La₅Sb₃(0001) (P6₃/mcm, no. 193) by r²SCAN => adsorption energy of intact H₂O (r²SCAN) -0.81 eV